r2SCAN+rVV10 predicts that triclinic HZO(110) on top of titanium(10-10), which rearranged (remark: this method missed its lab check) has a static permittivity of the film along the normal of 20.1.

r2SCAN+rVV10 predicts that Pnma SrHfO3(010) on Fm-3m VN(100) (remark: this method missed its lab check) has a static permittivity of the film along the normal of 28.5.

r2SCAN+rVV10 predicts that ferroelectric orthorhombic zirconia(100) on top of zirconium nitride (100) (remark: carriers leaked into the film; this method missed its lab check) has a static permittivity of the film along the normal of 21.1.